First-principles data

Ti3GaC2 (P63/mmc) | DFT (r2SCAN) | average linear TEC at T = 100 K 3.1 10⁻⁶/K | average linear TEC at T = 200 K 5.7 10⁻⁶/K | average linear TEC at T = 300 K 7.0 10⁻⁶/K | average linear TEC at T = 400 K 7.7 10⁻⁶/K | average linear TEC at T = 500 K 8.1 10⁻⁶/K | average linear TEC at T = 700 K 8.5 10⁻⁶/K
HfTi₃N₄ (No. 221) | DFT (r2SCAN) | average linear TEC at T = 100 K 3.7 10⁻⁶/K | average linear TEC at T = 200 K 6.7 10⁻⁶/K | average linear TEC at T = 300 K 8.2 10⁻⁶/K | average linear TEC at T = 400 K 9.0 10⁻⁶/K | average linear TEC at T = 500 K 9.4 10⁻⁶/K | average linear TEC at T = 700 K 9.9 10⁻⁶/K
Mg2VO4 (I41/amd) | r2SCAN+U | average linear TEC at T = 1000 K 9.6 10⁻⁶/K | average linear TEC at T = 1300 K 9.7 10⁻⁶/K
Rh2Al5 (P63/mmc) | DFT (r2SCAN) | average linear TEC at T = 1000 K 9.6 10⁻⁶/K | average linear TEC at T = 1300 K 9.7 10⁻⁶/K
Ca₃Al₃SbSi₂O₁₄ (No. 150) | DFT (r2SCAN) | average linear TEC at T = 100 K 3.8 10⁻⁶/K | average linear TEC at T = 200 K 6.1 10⁻⁶/K | average linear TEC at T = 300 K 7.4 10⁻⁶/K | average linear TEC at T = 400 K 8.2 10⁻⁶/K | average linear TEC at T = 500 K 8.7 10⁻⁶/K | average linear TEC at T = 700 K 9.1 10⁻⁶/K
chalcopyrite CuBSe2 (I-42d) | DFT (r2SCAN) | average linear TEC at T = 100 K 4.8 10⁻⁶/K | average linear TEC at T = 200 K 8.1 10⁻⁶/K | average linear TEC at T = 300 K 9.5 10⁻⁶/K | average linear TEC at T = 400 K 10.2 10⁻⁶/K | average linear TEC at T = 500 K 10.5 10⁻⁶/K | average linear TEC at T = 700 K 10.9 10⁻⁶/K
Cu2FeSiS4 (Pmn21) | DFT (r2SCAN) | average linear TEC at T = 1000 K 10.0 10⁻⁶/K | average linear TEC at T = 1300 K 10.1 10⁻⁶/K
dichromium nitride (Cr₂N) (No. 162) | DFT (r2SCAN) | average linear TEC at T = 100 K 3.1 10⁻⁶/K | average linear TEC at T = 200 K 7.0 10⁻⁶/K | average linear TEC at T = 300 K 9.1 10⁻⁶/K | average linear TEC at T = 400 K 10.2 10⁻⁶/K | average linear TEC at T = 500 K 10.8 10⁻⁶/K | average linear TEC at T = 700 K 11.4 10⁻⁶/K [experiment: linear thermal expansion coefficient = 9.41 10⁻⁶/K (293 to 1373 K)]
ZrSiO4 (I41/amd) | DFT (r2SCAN) | average linear TEC at T = 1300 K 4.6 10⁻⁶/K
Ta₃W (No. 71) | DFT (r2SCAN) | average linear TEC at T = 1000 K 5.9 10⁻⁶/K | average linear TEC at T = 1300 K 6.0 10⁻⁶/K